First-principles data

r2SCAN+SOC predicts that green phase BaY2CuO5 has a Cu orbital magnetic moment (spin quantization axis along b) of 0.024 Bohr magnetons and an orbital moment μL of Cu for spins parallel to the a axis of 0.034 Bohr magnetons. r2SCAN+SOC predicts that Ti2VGe (P4/mmm) has an orbital moment of V for c-axis magnetisation of -0.017 Bohr magnetons, an orbital moment μL of Ti for spins parallel to the a axis of -0.004 Bohr magnetons and an orbital moment μL of V for spins parallel to the a axis of -0.017 Bohr magnetons. r2SCAN+SOC gives YNbFe10 (Pmmm) an orbital moment of Nb for c-axis magnetisation of -0.029 Bohr magnetons, an Y orbital magnetic moment (spin quantization axis along b) of -0.002 Bohr magnetons and a Nb orbital magnetic moment (spin quantization axis along b) of -0.030 Bohr magnetons. r2SCAN+SOC predicts that YMgFe4 (F-43m) has an orbital moment μL of Y for spins parallel to the a axis of -0.004 Bohr magnetons and an orbital moment μL of Fe for spins parallel to the a axis of 0.041 Bohr magnetons. r2SCAN+SOC gives YMnCoSi2 (I-4m2) an orbital moment of Co for c-axis magnetisation of 0.006 Bohr magnetons and an orbital moment μL of Co for spins parallel to the a axis of 0.025 Bohr magnetons. r2SCAN+SOC gives La5CoIn (P4/mmm) an orbital moment of Co for c-axis magnetisation of 0.050 Bohr magnetons and an orbital moment μL of Co for spins parallel to the a axis of 0.050 Bohr magnetons. r2SCAN+SOC gives MgVPt6 (P4/mmm) an orbital moment of V for c-axis magnetisation of 0.066 Bohr magnetons and an orbital moment μL of V for spins parallel to the a axis of 0.052 Bohr magnetons. r2SCAN+SOC gives NbV2Ga (P4/mmm) an orbital moment of V for c-axis magnetisation of -0.025 Bohr magnetons and an orbital moment μL of V for spins parallel to the a axis of -0.028 Bohr magnetons. r2SCAN+SOC gives Ti3NbFe4 (P4/mmm) an orbital moment μL of Nb for spins parallel to the a axis of -0.013 Bohr magnetons. r2SCAN+SOC predicts that ScMnRuSi2 (I-4m2) has an orbital moment μL of Ru for spins parallel to the a axis of 0.003 Bohr magnetons. r2SCAN+SOC gives Mn6NiGaN2 (Fm-3m) an orbital moment μL of Mn for spins parallel to the a axis of 0.005 Bohr magnetons, an orbital moment μL of Ni for spins parallel to the a axis of 0.061 Bohr magnetons and an orbital moment μL of N for spins parallel to the a axis of -0.002 Bohr magnetons. r2SCAN+SOC predicts that ScInCrCl6 (C2) has an orbital contribution to the Cr magnetic moment with spins oriented along [1 0 −0.71] of -0.029 Bohr magnetons.